First-principles data

DFT (r2SCAN) gives RbLi6BiO6 in R-3m, rhombohedral a formation energy per atom of -1.83 eV per atom.
revTPSS gives AgPd(IO3)3 in P-1, triclinic (remark: it relaxed far from the starting structure) a formation energy per atom of -0.24 eV per atom.
MACE-MPA-0 (machine-learned potential) gives WCo2 in Cmcm, orthorhombic a formation energy per atom of 0.03 eV per atom.
DFT (LDA) predicts that InSc4N5 in I4/m (remark: doubtful: it includes the strain energy of another functional's geometry) has a formation energy per atom of -1.84 eV per atom.